* Sb4Te2S (R-3m): r2SCAN+rVV10 cell volume (hexagonal axes, 21 atoms) 638.6 Å³
* zincblende AlP: GFN1-xTB (tight binding) cell volume (Z = 4) 172.0 Å³